First-principles data

1. La2FeZn2Ge4 in I4/mmm: r2SCAN meta-GGA conventional cell volume (18 atoms) 358.2 Å³, volume per atom 19.90 Å³
2. NbB in I41/amd: r2SCAN meta-GGA conventional cell volume (Z = 8) 182.7 Å³, volume per atom 11.42 Å³